rev-vdW-DF2 predicts that the (110) surface of Mg3RhCu2 (P4/mmm) (8.9 Å film) has a workfunction of 4.19 eV.
r2SCAN+U+rVV10 predicts that Cu₁₇O₁₈(0 0 1) (P-1) has a workfunction of 6.59 eV.
DFT (r2SCAN) gives the (130) surface of Zr3AlGe2Si3 (Cmcm) a workfunction of 4.06 eV.
DFT (r2SCAN) gives the (001) surface of Ta4WMn (P4/mmm) (ending in half a plane of Mn over Ta) a workfunction of 3.99 eV.
hybrid DFT (HSE06) gives In₂SeS(1 0 0) (P2/m) (film 9.3 angstroms in thickness) a workfunction of 5.05 eV.
vdW-DF3-opt1 predicts that Sr₂MgPt₂Sn₃(0 1 0) (Cm) (film 8.8 angstroms in thickness) has a workfunction of 3.87 eV.
HISS gives TaMo₂CN₂(11-20) (P-6m2) (film 7.2 angstroms in thickness) a workfunction of 4.69 eV.
DFT (r2SCAN) predicts that Dy₄MgRh(1 0 0) (F-43m) (terminated by 4 Dy, with Dy and 2 Mg beneath) has a workfunction of 2.92 eV.